First-principles data

Crystal, Space group, Case, Functional, Remark, Result
AgCa2Si3, Fmmm, n-type carriers, r2SCAN with spin–orbit coupling, "The undoped crystal's own electrons and holes change the coefficient by 10 μV/K or more up to 10²⁰ per cm³ at 300 K, up to 10²¹ at 600 K and up to 10²¹ at 900 K, and the second set's often at heavier doping and lower temperature too. Those values hang on the overlap, and on giving electrons and holes the same relaxation time. r2SCAN can close a real gap. HSE06 gives these bands no gap", thermoelectric power at 300 K and a carrier density of 1e+18 cm⁻³ -4 μV/K; thermoelectric power at 300 K and a carrier density of 1e+19 cm⁻³ -4 μV/K; thermoelectric power at 300 K and a carrier density of 1e+20 cm⁻³ -4 μV/K; thermoelectric power at 300 K and a carrier density of 1e+21 cm⁻³ -11 μV/K
BaFeTeO6, P312, -, PBEsol, doubtful, atomic volume 14.3 Å^3/atom
PbPdDy, P-62m, -, r2SCAN, -, resistivity–mean free path product along the worst axis 68.6 ×10⁻¹⁶ Ω m²
YNdBr3, C2/m, -, HSE06, 4f levels left out, calculated VBM–CBM gap 1.05 eV
UYRb2S4, P2/m, -, r2SCAN+rVV10, -, atomic volume 27.8 Å^3/atom
InGeSe3, R-3, -, HSE06, -, heat of formation -0.49 eV/atom
(101)-oriented Sn3InSb surface, Imma, -, r2SCAN+rVV10, perhaps lowered by a distortion, surface energy 0.69 J/m²
WEuBaKO6, F-43m, -, r2SCAN shifted to the HSE06 gap, -, static refractive index n(0) 1.98; optical dielectric constant 3.91; refractive index at a wavelength of 589 nm 2.03; Vd 26; optical absorption edge at 1 μm⁻¹ (direct transitions only) 3.55 eV; calculated onset–gap separation (E_onset − E_gap) 0.20 eV
AsPO5, P212121, n-type carriers, r2SCAN with spin–orbit coupling, -, thermoelectric power at 300 K and a carrier density of 1e+18 cm⁻³ -410 μV/K; thermoelectric power at 300 K and a carrier density of 1e+19 cm⁻³ -218 μV/K; thermoelectric power at 300 K and a carrier density of 1e+20 cm⁻³ -71 μV/K
L12 Pd3Fe, Pm-3m, at 2.5 GPa, SevenNet-l3i5 (machine-learned potential), -, atomic volume 14.6 Å^3/atom
CuCoTi2, Fm-3m, -, r2SCAN, -, avg. spin mag. moment per Co integration sphere 1.56 μ_B
Ag2CaBaP2, P-3m1, -, r2SCAN with spin–orbit coupling, "The undoped crystal's own electrons and holes change the coefficient by 10 μV/K or more up to 10¹⁹ per cm³ at 600 K and up to 10¹⁹ at 900 K, and the second set's often at heavier doping and lower temperature too. Those values hang on the gap, and on giving electrons and holes the same relaxation time. r2SCAN usually makes a gap too narrow. HSE06 gives these bands a gap of 0.55 eV", undoped electrical conductivity over relaxation time along the a axis at 300 K 0.025 ×10¹⁸ per Ω m s; undoped electrical conductivity over relaxation time along the a axis at 600 K 0.87 ×10¹⁸ per Ω m s; undoped electrical conductivity over relaxation time along the a axis at 900 K 3.6 ×10¹⁸ per Ω m s; ratio of c-axis electrical conductivity to relaxation time at 300 K without doping 0.0075 ×10¹⁸ per Ω m s; ratio of c-axis electrical conductivity to relaxation time at 600 K without doping 0.21 ×10¹⁸ per Ω m s; ratio of c-axis electrical conductivity to relaxation time at 900 K without doping 0.76 ×10¹⁸ per Ω m s
AlWTiC, P-6m2, -, PET-MAD-S 1.6 (machine-learned potential), without LO-TO splitting, highest optical phonon frequency at Γ 643 cm^-1
(310)-oriented Pd2MnZn2O8 surface, C2/m, O termination above O, r2SCAN, -, local moment on the manganese atoms nearest the surface 2.35 μ_B
CaAsI, P21/m, -, HSE06, -, calculated Eg (with SOC) 0.09 eV
Sc2PtCuGa4, Amm2, -, r2SCAN, -, modulus of rigidity 67.3 GPa; tensile modulus 170 GPa; Poisson's ratio (μ) 0.26; density ρ 7.97 g/cm³; B 120 GPa; elastic anisotropy (universal index) 0.50